DFT results

Calculations on BaLi₄Sb₂ (space group #166) with PET-OMAD-S (machine-learned potential) yield a conventional cell volume (hexagonal axes) of 501.7 Å³ and a number of formula units Z of 3.
With HSE06, we obtain for AsCuGeTe (space group #160) a unit-cell volume (hexagonal axes, Z = 3) of 295.3 Å³.
Calculations on Zn3S2Te (space group P3m1) with SevenNet-0 (machine-learned potential) yield a unit-cell volume of 139.0 Å³ and a number of atoms in the cell of 6.
With r²SCAN+rVV10, we obtain for AgF₆Ti (space group #83) a volume of the conventional unit cell of 124.8 Å³, a number of formula units Z of 1 and a volume per atom of 15.60 Å³.